Calculated properties

Na2Np2VS6 (C2/m)
functional: r2SCAN
magnetic moment per atom: 0.82 μB per atom

amorphous Al53Y47 oxide
functional: r²SCAN+rVV10
remark: a learned potential made the glass
phonon heat capacity Cv(100 K) in the harmonic approximation: 0.205 kJ/(kg K)
phonon heat capacity Cv(150 K) in the harmonic approximation: 0.327 kJ/(kg K)
phonon heat capacity Cv(200 K) in the harmonic approximation: 0.425 kJ/(kg K)
phonon heat capacity Cv(250 K) in the harmonic approximation: 0.501 kJ/(kg K)
phonon heat capacity Cv(300 K) in the harmonic approximation: 0.558 kJ/(kg K)
phonon heat capacity Cv(400 K) in the harmonic approximation: 0.634 kJ/(kg K)

trigonal Sc2S3 (discandium trisulfide) (No. 164)
functional: r²SCAN+rVV10
electron DOS effective mass: 2.2 m0
effective DOS Nc (T = 300 K): 8e+19 cm⁻³
energy separation between the two lowest conduction bands: 1.09 eV
effective mass of holes: 0.95 m0
hole density-of-states effective mass: 3.1 m0
effective DOS Nv (T = 300 K): 1.4e+20 cm⁻³

tetragonal Y2Pt3Al4Ge (No. 115)
functional: r2SCAN
Vzz(Y): 5.14 ×10²¹ V/m²
EFG asymmetry parameter η at the Y site: 0.51
Vzz(Ge): -11.5 ×10²¹ V/m²
EFG asymmetry parameter η at the Ge site: 0.00
magnitude of the Ge quadrupole coupling constant: 54.6 MHz
highest Ge NQR frequency: 9.10 MHz

monoclinic AgSn2GeSe4 (No. 10)
functional: r2SCAN
ρλ along the worst axis: 29.8 ×10⁻¹⁶ Ω m²

monoclinic IO2F (iodine dioxide fluoride) (No. 9), (010) in-plane biaxial strain of +3%
functional: HSE06+D3(BJ)
remark: doubtful: it relaxed to a cell whose proportions differ from the given one's by over 8%
calculated minimum direct band gap: 4.375 eV
elastic strain energy: 3.286 meV atom⁻¹
mean in-plane stress (negative in compression): 1.051 GPa

Ta2CrIr (P4/mmm)
functional: HSEsol
remark: without LO-TO splitting
highest optical phonon frequency at Γ: 302 1/cm

double perovskite Sr2CoTeO6, absolute temperature 300 K
functional: r²SCAN+U
lattice contribution to the thermal conductivity along a within one grain of size 100 nm: 2.3 W/mK
intragranular κ_lat along the b axis (grain size 100 nm): 2.3 W/mK
intragrain lattice thermal conductivity along c for a grain size of 100 nm: 2.2 W/mK

Li2CoO3 (C2/m)
functional: r²SCAN+U
bulk elastic modulus: 131 GPa

cubic UPt4Au (No. 216), (100) surface, a half-occupied layer of Au termination above 2 Pt
functional: r2SCAN
azimuthally averaged tensile surface stress: 1.5 N/m

SrFeCr2O8 (P-3m1), +2% uniaxial strain along [11-20]
functional: PET-OMat-S (machine-learned potential)
elastic strain energy: 1.140 meV atom⁻¹
σ (uniaxial, tension positive): 1.166 GPa

cubic CuAuSn (No. 216), cell parameters taken from CuInSn
functional: r²SCAN+D3(BJ)
density of states N(E) averaged over approximately EF ± 0.2 eV: 0.369 states/eV per atom
average band velocity magnitude at EF: 11.53 10⁵ m/s